Calculated properties

crystal & symmetry & functional & result \\
\hline
Ru3Ge & Fm-3m & PBEsol & unit cell volume (Z = 4) 219.2 Å³ \\
Pt5La2Si2 & P4/mmm & HSEsol & conventional cell volume 162.5 Å³; number of formula units Z 1 \\
ZrGeSiO6 & P2 & PBE & cell volume (9 atoms) 168.4 Å³; volume per atom 18.71 Å³ \\
SnF3 & Fm-3m & r2SCAN & volume of the unit cell 658.9 Å³; number of atoms in the cell 32 \\